Calculated properties

- Au2Zn [Immm, no. 71]: DFT-r2SCAN permittivity at 633 nm (ε1) -17, permittivity at 633 nm (ε2) 8.5
- Sc2Mn3RhSi4 [P-4m2]: DFT-r2SCAN permittivity at 633 nm (ε1) 2.4, permittivity at 633 nm (ε2) 20
- Y2CoGe4 [Amm2, no. 38]: DFT-r2SCAN permittivity at 633 nm (ε1) 8.8, permittivity at 633 nm (ε2) 19
- Zr2Pt2Al [P4/mbm, no. 127]: DFT-r2SCAN permittivity at 633 nm (ε1) 0.00, permittivity at 633 nm (ε2) 19
- Ba3AuBi3 [Imm2, no. 44]: r2SCAN+rVV10 permittivity at 633 nm (ε1) 5.4, permittivity at 633 nm (ε2) 16
- Ca5Pd2Ag2 [Cmce, no. 64]: DFT-r2SCAN permittivity at 633 nm (ε1) -7.3, permittivity at 633 nm (ε2) 11
- Cu3Zn2Al2 [R-3m, no. 166]: DFT-r2SCAN permittivity at 633 nm (ε1) -4.0, permittivity at 633 nm (ε2) 9.4
- Y3Au2Zn4 [C2/m]: DFT-r2SCAN permittivity at 633 nm (ε1) -8.5, permittivity at 633 nm (ε2) 11
- Ca2Rh4SbAs3 [P-4m2]: DFT-r2SCAN permittivity at 633 nm (ε1) -5.0, permittivity at 633 nm (ε2) 11
- SrNi2Sb2 [P4/nmm]: DFT-r2SCAN permittivity at 633 nm (ε1) -2.2, permittivity at 633 nm (ε2) 8.6
- Mg2AgIn8 [P4/mmm, no. 123]: DFT-r2SCAN permittivity at 633 nm (ε1) -38, permittivity at 633 nm (ε2) 18
- MnNiAl2 [P4/mmm]: DFT-r2SCAN permittivity at 633 nm (ε1) -1.1, permittivity at 633 nm (ε2) 11